crystal; space group; case; method; remark; result
Ag4P2S7; C2/c; As on S's site, site 4e at 0 -0.0 0.25, in the growth that favours it most; r2SCAN with HSE06 band edges; -; "energy of formation for net charge +1 with the electron chemical potential at the VBM 1.00 eV; energy of formation for net charge 0 with the electron chemical potential at the VBM 1.46 eV; energy of formation for net charge -1 with the electron chemical potential at the VBM 2.60 eV"
M'-type yttrium tantalate; -; O interstitial, in the growth that favours it most; r2SCAN with HSE06 band edges; -; "energy of formation for net charge +1 with the electron chemical potential at the VBM 1.63 eV; energy of formation for net charge 0 with the electron chemical potential at the VBM 2.55 eV; energy of formation for net charge -1 with the electron chemical potential at the VBM 5.36 eV; energy of formation for net charge -2 with the electron chemical potential at the VBM 7.86 eV"
nowackiite (Cu6Zn3As4S12); -; substitutional N impurity at the S site, site 9b at 0.11 0.36 0.74, in the growth that favours it most; r2SCAN with HSE06 band edges; -; "energy of formation for net charge 0 with the electron chemical potential at the VBM 2.92 eV; energy of formation for net charge -1 with the electron chemical potential at the VBM 2.99 eV"
orthorhombic CsTmZnTe3; Cmcm; Tm-on-Zn antisite defect, in the growth that favours it most; r2SCAN+rVV10 with HSE06 band edges; further charges may be stable; "energy of formation for net charge +1 with the electron chemical potential at the VBM 0.18 eV; energy of formation for net charge -1 with the electron chemical potential at the VBM 4.06 eV"
trigonal dysprosia; P-3m1; substitutional Pm impurity at the Dy site, in the growth that favours it most; r2SCAN with HSE06 band edges; further charges may be stable; energy of formation for net charge 0 with the electron chemical potential at the VBM 0.21 eV
tetragonal AgCu2SbS4; I-42m; substitutional Si impurity at the Sb site, in the growth that favours it most; r2SCAN with HSE06 band edges; further charges may be stable; energy of formation for net charge -1 with the electron chemical potential at the VBM 0.59 eV
C8H8Cu2N8; P21/c; C vacancy, site 4e at 0.44 0.56 0.8, in equilibrium with the phases into which the crystal would decompose; r2SCAN+rVV10 with HSE06 band edges; -; "energy of formation for net charge +2 with the electron chemical potential at the VBM 1.87 eV; energy of formation for net charge +1 with the electron chemical potential at the VBM 2.01 eV; energy of formation for net charge 0 with the electron chemical potential at the VBM 1.56 eV; energy of formation for net charge -1 with the electron chemical potential at the VBM 3.69 eV; energy of formation for net charge -2 with the electron chemical potential at the VBM 8.03 eV"
orthorhombic Ba4RhSbO8; Cmmm; vacancy on the Sb sublattice, in the growth that favours it most; r2SCAN with HSE06 band edges; further charges may be stable; "energy of formation for net charge -3 with the electron chemical potential at the VBM 5.51 eV; energy of formation for net charge -4 with the electron chemical potential at the VBM 7.50 eV; energy of formation for net charge -5 with the electron chemical potential at the VBM 9.74 eV"
rhombohedral HgInAsSe; R3m; Hg-on-In antisite defect, in the growth that favours it most; r2SCAN+rVV10 with HSE06 band edges; -; "energy of formation for net charge +1 with the electron chemical potential at the VBM 1.77 eV; energy of formation for net charge 0 with the electron chemical potential at the VBM 1.10 eV; energy of formation for net charge -1 with the electron chemical potential at the VBM 1.12 eV"
Y3ScO6; Cmc21; Sc on Y's site, site 8b at 0.2 0.39 0.05, in the growth that favours it most; r2SCAN with HSE06 band edges; further charges may be stable; energy of formation for net charge 0 with the electron chemical potential at the VBM 0.31 eV
Mg2CdZn2Te5; I-4m2; interstitial H, in the growth that favours it most; r2SCAN+rVV10 with HSE06 band edges; -; "energy of formation for net charge +1 with the electron chemical potential at the VBM 0.96 eV; energy of formation for net charge -1 with the electron chemical potential at the VBM 3.05 eV"
monoclinic Zr3O3N2; Cm; N-on-O antisite defect, site 2a at 0.55 0 0.01, in the growth that favours it most; r2SCAN with HSE06 band edges; further charges may be stable; energy of formation for net charge -1 with the electron chemical potential at the VBM 2.21 eV
tetragonal AgAl3As2Se2; P-4m2; substitutional Si impurity at the Al site, site 1d at 0 0 0.5, in the growth that favours it most; r2SCAN with HSE06 band edges; further charges may be stable; "energy of formation for net charge +1 with the electron chemical potential at the VBM -0.54 eV; energy of formation for net charge -1 with the electron chemical potential at the VBM 3.39 eV"
rock-salt lead(II) sulfide; -; substitutional P impurity at the S site, in the growth that favours it most; r2SCAN+rVV10 with HSE06 band edges; -; "energy of formation for net charge +1 with the electron chemical potential at the VBM 1.38 eV; energy of formation for net charge 0 with the electron chemical potential at the VBM 0.69 eV; energy of formation for net charge -1 with the electron chemical potential at the VBM 0.69 eV"
orthorhombic ordered Sr0.75Ca0.25O; Cmmm; H interstitial, in the growth that favours it most; r2SCAN with HSE06 band edges; -; "energy of formation for net charge +1 with the electron chemical potential at the VBM -1.35 eV; energy of formation for net charge -1 with the electron chemical potential at the VBM 5.37 eV"
cubic Sc2GeSe4; Fd-3m; H interstitial, in the growth that favours it most; r2SCAN+rVV10 with HSE06 band edges; further charges may be stable; "energy of formation for net charge +1 with the electron chemical potential at the VBM 1.14 eV; energy of formation for net charge -1 with the electron chemical potential at the VBM 1.32 eV"
triclinic In4Sn3O12; P1; substitutional Al impurity at the Sn site, site 1a at 0.4 0.69 0.86, in the growth that favours it most; r2SCAN with HSE06 band edges; -; "energy of formation for net charge +3 with the electron chemical potential at the VBM -0.83 eV; energy of formation for net charge 0 with the electron chemical potential at the VBM 1.93 eV; energy of formation for net charge -1 with the electron chemical potential at the VBM 3.31 eV"
Ba3Hf2O7; I4/mmm; Hf on Ba's site, site 4e at 0 0 0.19, in the growth that favours it most; r2SCAN with HSE06 band edges; further charges may be stable; "energy of formation for net charge +2 with the electron chemical potential at the VBM -4.44 eV; energy of formation for net charge 0 with the electron chemical potential at the VBM 4.39 eV"
rhombohedral SrGa2As2O7; R32; vacancy on the O sublattice, site 3b at 0 0 0.5, in the growth that favours it most; r2SCAN with HSE06 band edges; "further charges may be stable; The perfect crystal gains by a distortion that a defect or a carrier set off in another calculation, so it is probably unstable at 0 K, and these numbers are for the undistorted form"; "energy of formation for net charge +1 with the electron chemical potential at the VBM 0.36 eV; energy of formation for net charge 0 with the electron chemical potential at the VBM 1.11 eV"
tetragonal Sr3Te2S; I4/mmm; S interstitial, in the growth that favours it most; r2SCAN+rVV10 with HSE06 band edges; further charges may be stable; "energy of formation for net charge -1 with the electron chemical potential at the VBM 3.11 eV; energy of formation for net charge -2 with the electron chemical potential at the VBM 4.88 eV"
monoclinic Cu3GaAl2Se6; C2; Al-on-Ga antisite defect, in the growth that favours it most; r2SCAN with HSE06 band edges; -; energy of formation for net charge 0 with the electron chemical potential at the VBM -0.02 eV
monoclinic Cu3Ga3Te4Se2; C2; vacancy on the Se sublattice, site 2a at 0 0.25 0, in the growth that favours it most; r2SCAN+rVV10 with HSE06 band edges; further charges may be stable; "energy of formation for net charge 0 with the electron chemical potential at the VBM 1.89 eV; energy of formation for net charge -2 with the electron chemical potential at the VBM 3.58 eV"
gamma-magnesium orthosilicate; -; substitutional Li impurity at the Mg site, in the growth that favours it most; r2SCAN with HSE06 band edges; further charges may be stable; "energy of formation for net charge 0 with the electron chemical potential at the VBM 1.53 eV; energy of formation for net charge -1 with the electron chemical potential at the VBM 3.40 eV"
orthorhombic Ca4PdN2; Cmcm; substitutional O impurity at the N site, in the growth that favours it most; r2SCAN with HSE06 band edges; further charges may be stable; energy of formation for net charge +1 with the electron chemical potential at the VBM -0.32 eV